Calculated properties

* PtGeSe in P213: r²SCAN energy above hull 22 meV/atom, cohesive energy 4.62 eV/atom, density 10.34 g/cm³, formation energy with spin-orbit coupling -0.581 eV/atom [measured: PtGeSe (Pca21): density = 10.57 g/cm³ (X-ray density)]
* GeNb2Te4 in P21/c, interstitial H, in the growth that favours it most: r2SCAN+rVV10 with HSE06 band edges formation energy with Fermi level at valence band top (charge +1) 1.64 eV, formation energy with Fermi level at valence band top (charge 0) 1.68 eV, formation energy with Fermi level at valence band top (charge -1) 2.07 eV
* Hf4 S10 Ti1 in P3̄m1, substitutional Nb impurity at the Ti site (Nb_Ti), site fraction 1/4: TM (remark: doubtful) net spin moment of the cell 1 μB, largest spin moment on one atom 0.408 μB
* O-La glass (40 at.% La, balance O), substitutional Sc impurity at the La site (Sc_La), site average, EF = 0 at the VBM, chemical potentials from bulk hcp Sc and dhcp La: r²SCAN (remark: the same calculation in HSE06 failed its lab check; a learned potential made the glass) formation energy (charge +1) -0.42 eV, formation energy (charge 0) -0.37 eV, formation energy (charge -1) 2.92 eV
* I8 K3 Na3 V1 in R3̄m: r2SCAN+U+rVV10 mean spins with what they induce (V) 3 μB
* Al1 Ge2 Li1 Se4 in P2₁/c: r2SCAN+D4 volume 24 Å³ per atom
* Cu3 Pt5 in R3̄m: r²SCAN calculated band gap 0.0 eV
* Br6 Ge1 Mn1 Tl2 in R3̄: HSE06 calculated least direct gap 3.15 eV, calculated band gap with spin-orbit coupling 3.03 eV
* Br7 Ca2 Cs1 Rb2 in I4/mmm: r2SCAN+rVV10 quadrupole coupling size (Rb) 7.00 MHz, highest NQR line (Rb) 3.50 MHz, field gradient Vzz (Ca) -0.44 ×10²¹ V/m², field gradient's asymmetry (Ca) 0.00, quadrupole coupling size (Ca) 0.429 MHz, highest NQR line (Ca) 0.092 MHz
* Ga4 S1 Se4 Te1 in Imm2, superlattice, 1/1 stacking: r²SCAN mean distance from S to its 2 nearest neighbours 2.237 Å
* CaAuGa4 in Cmcm: r²SCAN electrons per atom (filled shells, Au 5d) 9.5, band centre from the Fermi level (filled shells, Au 5d) -5.84 eV, electrons per atom (filled shells, Ga 4s) 1.2, band centre from the Fermi level (filled shells, Ga 4s) -6.23 eV, electrons per atom (filled shells, Ga 4p) 2.2, band centre from the Fermi level (filled shells, Ga 4p) -3.61 eV
* Na2 S3 Se1 Ta2 in P3m1: r²SCAN hole mass (harmonic mean over directions) 0.617 m_e
* Cs2 S8 Zn3 Zr2 in P1̄: r2SCAN+rVV10 formation energy -1.4 eV per atom
* Pmc2₁ AlInN₂(010) [wurtzite (10-10)] on P4₂/nmc HfO₂(101), coincidence cell 2: r2SCAN+rVV10 work of separation 1.64 J/m², shortest distance across 2.08 Å, interface dipole -0.363 eV
* Ge4 Pd3 Pt1 in Pm: r²SCAN absorption of a small sphere in water (400 to 700 nm) 14 μm²/μm³, absorption of a small sphere in water (700 to 1350 nm) 5.7 μm²/μm³
* Ba1 O18 V13 in P1: r2SCAN+U shifted to the HSE06 gap calculated onset above band gap 0.16 eV, onset of direct absorption at 10 per μm 1.70 eV, direct absorption at 589 nm 43 per μm, efficiency of an ideal solar cell 0.5 μm thick by direct absorption 27.2 %
* Al1 Pd6 Te1 in P4/mmm, with the lattice vectors of ScPd₆Te: r2SCAN-L calculated band gap 0.0 eV
* Cs2Pb2O3 in I213: r2SCAN+rVV10 distance to the next valence band 1.00 eV
* Ga1 Pd1 Sm1 in Pnma: r²SCAN density 8.91 g/cm³, energy above competing phases -32 meV/atom, states at Fermi level 0.56 per eV per atom
* Au3 P11 in Cm, T = 300 K: r²SCAN lattice thermal conductivity (a) 1.3 W/(m K), lattice thermal conductivity (b) 0.47 W/(m K), lattice thermal conductivity (c) 0.63 W/(m K)
* Ba1 Bi2 O6 in P3̄1m: r²SCAN highest polar longitudinal frequency 572 cm-1
* C2 N1 Nb1 W2 in Amm2: HISS density of states within about 0.2 eV of the Fermi level 0.049 states/eV per atom, shear modulus (Hill average) 309.3 GPa, Young's modulus (Hill average) 744.4 GPa, Poisson's ratio (Hill average) 0.203, longitudinal speed of sound in a polycrystal 7.884 km/s, transverse speed of sound in a polycrystal 4.811 km/s
* Bi1 Ce1 N1 Se2 in P4/nmm: HSE06 calculated least direct gap 1.01 eV, calculated band gap with spin-orbit coupling 0.36 eV, calculated least direct gap with spin-orbit coupling 0.36 eV
* Al1 Ba2 K1 O4 in P2₁3: r²SCAN formation energy -2.8 eV per atom
* Cu1 Ga1 Mg1 Rh1 in F4̄3m: HSE06 lowest optical phonon at the zone centre (negative if imaginary) 120.8 cm⁻¹
* Pb2 Y1 in Cmcm: r²SCAN states at the Fermi level 0.45 per eV per atom
* N5 P1 Si2 Zn1(3 0 1̄) surface in P2₁: r²SCAN surface energy 1.6 J/m²
* Ag5 Ba1 in P6/mmm: r²SCAN phonon energy below which half of the resistivity at 77 K lies 7.7 meV
* La3PdAg2In3 in P-62m: r²SCAN interband ε2 (0.5 eV) 48, interband ε2 (0.75 eV) 38, interband ε2 (1 eV) 31, interband ε2 (1.25 eV) 31, interband ε2 (1.5 eV) 24, interband ε2 (2 eV) 21
* Al3 N4 Y1 in Cm, N-on-Al antisite defect (N_Al), Wyck. 2a, frac. coords. 0.75 0 0.41, most defect-favoring growth limit: r2SCAN with HSE06 band edges (remark: further charges may be stable) formation energy with Fermi level at valence band top (charge +1) 4.37 eV, formation energy with Fermi level at valence band top (charge 0) 5.55 eV, formation energy with Fermi level at valence band top (charge -1) 8.01 eV, formation energy with Fermi level at valence band top (charge -2) 10.56 eV, formation energy with Fermi level at valence band top (charge -3) 13.40 eV, formation energy with Fermi level at valence band top (charge -4) 17.39 eV
* MnSiO₃ clinopyroxene: revTPSS isotropic shear modulus 41.9 GPa, isotropic Young's modulus 108 GPa, isotropic Poisson's ratio 0.288, elastic constant C11 126 GPa, elastic constant C12 57.2 GPa, elastic constant C13 56.9 GPa
* Au5 Ba6 P1 in Immm: r²SCAN states at the Fermi level per eV per atom of its element (Ba 5d) 0.90, states at the Fermi level per eV per atom of its element (Au 5d) 0.041, states at the Fermi level per eV per atom of its element (P 3p) 0.23